Simulation summary

compound & space group & method & phonon-limited resistivity at 77 K from the Ziman formula (r2SCAN, including any spin-orbit correction) [μΩ cm] \\
\hline
Hf$_{2}$ZrN$_{2}$ & #166 & the Boltzmann equation for a metal (r²SCAN, scaled by Ziman's formula, with PBEsol's spin-orbit correction) & 4.00 \\